formula & space group & method & remark & result \\
\hline
Zn$_{2}$GaGe & #160 & r2SCAN & doubtful & unit cell volume (hexagonal axes, 12 atoms) 215.0 Å³ \\
TiMgN$_{2}$ & #62 & r2SCAN & - & unit cell volume (Z = 4) 183.0 Å³ \\
TlBH4 & Cmcm & r2SCAN & - & unit cell volume (24 atoms) 297.8 Å³; volume per atom 12.41 Å³ \\
CdZn3S4 & I-42m & HSE06 & - & unit cell volume 339.6 Å³; number of formula units Z 2 \\
Ho2NiCuSb2 & P-4m2 & PBEsol & - & unit cell volume 123.9 Å³; number of atoms in the cell 6 \\
β-tridymite-type BeF2 & P63/mmc & PBE & - & unit cell volume (Z = 4) 186.7 Å³; volume per atom 15.56 Å³ \\
Zr$_{4}$O$_{4}$TeS$_{3}$ & #107 & r2SCAN+D3(BJ) & - & unit cell volume 400.4 Å³; number of formula units Z 2 \\
PbMg$_{3}$C$_{4}$O$_{12}$ & #155 & r2SCAN & - & unit cell volume (hexagonal axes) 633.6 Å³; number of formula units Z 3; volume per atom 10.56 Å³ \\
L10 VIr & P4/mmm & PET-MAD-S 1.6 (machine-learned potential) & - & unit cell volume 27.35 Å³; number of atoms in the cell 2 \\
SiSeS & #14 & r2SCAN+D4 & - & unit cell volume (Z = 4) 298.9 Å³ \\
In$_{4}$SbBi$_{3}$ & #215 & AM05 & - & unit cell volume (8 atoms) 304.0 Å³ \\
Zn$_{2}$SnO$_{4}$ (zinc orthostannate) & #121 & LDA & - & unit cell volume (Z = 2) 190.3 Å³ \\
HgZnSeTe & R3m & PET-MAD-S 1.6 (machine-learned potential) & - & unit cell volume (hexagonal axes) 347.9 Å³; number of formula units Z 3; volume per atom 28.99 Å³ \\
Pb$_{2}$SnSeTe$_{2}$ & #164 & r2SCAN & - & unit cell volume (Z = 1) 193.1 Å³ \\
BN (boron nitride) & #42 & GFN1-xTB (tight binding) & - & unit cell volume 74.28 Å³; number of atoms in the cell 8 \\
Pm$_{2}$PrLi$_{3}$Se$_{6}$ & #12 & r2SCAN & - & unit cell volume (24 atoms) 596.6 Å³ \\